First-principles data

GGA-PBE gives titanium in Im-3m a unit cell volume (2 atoms) of 34.32 Å³.

r2SCAN+rVV10 gives HgZrS2 in P2/m a unit cell volume of 200.2 Å³ and a number of atoms in the cell of 8.

PET-MAD-S 1.6 (machine-learned potential) gives ordered Mg0.5Cd0.5SiAs2 in Aem2 a unit cell volume (32 atoms) of 765.9 Å³.

PET-OMat-S (machine-learned potential) gives AuAg5 in P-62m a unit cell volume (Z = 1) of 107.2 Å³ and a volume per atom of 17.87 Å³.

DFT-LDA gives Ba2ZrTiN4 in P4mm a unit cell volume of 130.0 Å³, a number of atoms in the cell of 8 and a volume per atom of 16.26 Å³.

mBEEF predicts that cadmium sulfide in P3m1 has a unit cell volume (20 atoms) of 516.2 Å³ and a volume per atom of 25.81 Å³.

PBE+U predicts that Li2CoC2O6 in Fdd2 has a unit cell volume (Z = 8) of 1001 Å³.

GGA-PBEsol gives WCu3 in Pmm2 a unit cell volume (4 atoms) of 50.49 Å³.

PBEsol+D3(BJ) gives rhombohedral Sb in R-3m a unit cell volume (hexagonal axes) of 168.9 Å³, a number of atoms in the cell of 6 and a volume per atom of 28.16 Å³.

r2SCAN+U predicts that K4Fe3BO8 in Cc has a unit cell volume of 903.7 Å³ and a number of formula units Z of 4.

r²SCAN predicts that Y3Mg in Pm-3m has a unit cell volume of 122.2 Å³ and a number of atoms in the cell of 4.

OFR2 predicts that AlIn3P2Sb2 in Cm has a unit cell volume of 449.0 Å³, a number of formula units Z of 2 and a volume per atom of 28.06 Å³.

r2SCAN+rVV10 predicts that GeS4 in C2 has a unit cell volume (Z = 28) of 3478 Å³.

HSE predicts that Sc4RuCo in I422 has a unit cell volume of 230.5 Å³ and a number of atoms in the cell of 12.

r²SCAN predicts that SrBiO2Cl in Cmcm has a unit cell volume (20 atoms) of 401.0 Å³.

GGA-PBEsol gives Nb4B2SnS in P-6m2 a unit cell volume of 119.5 Å³, a number of formula units Z of 1 and a volume per atom of 14.94 Å³.

r²SCAN gives Mn2Pd5Co in P3m1 a unit cell volume (8 atoms) of 116.9 Å³.

r²SCAN gives LaCr7O12 in Im-3 a unit cell volume (40 atoms) of 404.0 Å³ and a volume per atom of 10.10 Å³.

r²SCAN gives YFeB2 in Pnma a unit cell volume (16 atoms) of 189.3 Å³.

r²SCAN predicts that Y4Ir7Ge6 in Im-3m has a unit cell volume (Z = 2) of 584.3 Å³ and a volume per atom of 17.18 Å³.

r²SCAN predicts that BaSr3Ti4O12 in I4mm has a unit cell volume of 487.6 Å³ and a number of formula units Z of 2.

GGA-PBEsol gives low-cristobalite aluminum phosphate a unit cell volume (Z = 4) of 367.7 Å³.

GGA-PBEsol gives Ti4In2BO in P-3m1 a unit cell volume (8 atoms) of 119.9 Å³ and a volume per atom of 14.99 Å³.

revTPSS gives Nb12CdSb3 in Fm-3 a unit cell volume (Z = 4) of 1165 Å³.

r²SCAN gives Mo3P2S2 in R3m a unit cell volume (hexagonal axes) of 346.5 Å³ and a number of formula units Z of 3.

PET-OMat-S (machine-learned potential) gives Fe2Co3Ge in C2/m a unit cell volume (12 atoms) of 139.0 Å³ and a volume per atom of 11.59 Å³.

r²SCAN gives Cd8SeTe7 in Fmm2 a unit cell volume of 2201 Å³, a number of atoms in the cell of 64 and a volume per atom of 34.40 Å³.

r2SCAN+rVV10 gives Zr2Ta2C3 in C2/m a unit cell volume (14 atoms) of 187.6 Å³.

GGA-PBEsol gives Y2InSi in Amm2 a unit cell volume (Z = 2) of 193.6 Å³ and a volume per atom of 24.20 Å³.

rVV10 gives AgYTe2 in R3m a unit cell volume (hexagonal axes, Z = 3) of 430.6 Å³ and a volume per atom of 35.89 Å³.

r2SCAN+rVV10 predicts that C2H4Ba2F2O6S2 in P21/c has a unit cell volume of 461.9 Å³, a number of atoms in the cell of 36 and a volume per atom of 12.83 Å³.

rVV10 gives CaF2-type nickel disilicide a unit cell volume of 164.9 Å³, a number of atoms in the cell of 12 and a volume per atom of 13.74 Å³.